amorphous Sb38Ge23S39 was studied in r2SCAN+rVV10 (remark: a learned potential made the glass), where its density (d) equals 4.597 g/cm^3, its E-modulus equals 30.324 GPa, its mean coordination number (MCN) equals 2.860, its mean nearest-neighbour bond distance equals 2.546 Å and its formation energy equals -0.084 eV/atom.